Calculated properties

| crystal | symmetry | method | result | experiment |
|---|---|---|---|---|
| Ni2SnSb | P-6m2, #187 | r²SCAN | E above hull 0.0 meV/atom; E_coh 4.03 eV/atom; N(E_F) 0.49 per eV per atom; bare electronic specific heat coefficient γ 4.60 mJ/(mol K²); D_calc 8.74 g/cm3; E_form (SOC) -0.252 eV/atom | - |
| ordered Sr0.5Ca0.5MgAu2 | R-3m, #166 | r²SCAN | E above hull 29 meV/atom; E_coh 3.32 eV/atom; N(E_F) 0.42 per eV per atom; bare electronic specific heat coefficient γ 3.96 mJ/(mol K²); D_calc 8.51 g/cm3; E_form (SOC) -0.704 eV/atom | - |
| CrGeTe3 | Cmc2_1, #36 | r²SCAN+rVV10 | E above hull 92 meV/atom; E_coh 3.27 eV/atom; N(E_F) 0.31 per eV per atom; bare electronic specific heat coefficient γ 3.65 mJ/(mol K²); D_calc 6.15 g/cm3; E_form (SOC) -0.205 eV/atom | CrGeTe3 (trigonal, R-3): density 6.091 g/cm³ (293 K, calculated from X-ray cell) |
| La5Sc5Si6 | Amm2, #38 | r²SCAN | E above hull 105 meV/atom; E_coh 4.88 eV/atom; N(E_F) 0.65 per eV per atom; bare electronic specific heat coefficient γ 24.6 mJ/(mol K²); D_calc 4.57 g/cm3 | - |
| Y5ScRu6 | Immm, #71 | r²SCAN | E above hull 45 meV/atom; E_coh 5.52 eV/atom; N(E_F) 0.64 per eV per atom; bare electronic specific heat coefficient γ 18.2 mJ/(mol K²); D_calc 8.00 g/cm3 | - |
| Hf4RhGa3 | Pmm2, #25 | r²SCAN | E above hull 51 meV/atom; E_coh 5.56 eV/atom; N(E_F) 0.52 per eV per atom; bare electronic specific heat coefficient γ 9.76 mJ/(mol K²); D_calc 11.57 g/cm3; E_form (SOC) -0.641 eV/atom | - |
| Y3Ru8B6 | Fmmm, #69 | r²SCAN | E above hull 11 meV/atom; E_coh 6.41 eV/atom; N(E_F) 0.63 per eV per atom; bare electronic specific heat coefficient γ 25.3 mJ/(mol K²); D_calc 8.32 g/cm3 | - |
| Ba2Pd6SnB | R-3m | r²SCAN | E above hull 38 meV/atom; E_coh 4.39 eV/atom; N(E_F) 0.56 per eV per atom; bare electronic specific heat coefficient γ 13.2 mJ/(mol K²); D_calc 8.42 g/cm3; E_form (SOC) -0.576 eV/atom | - |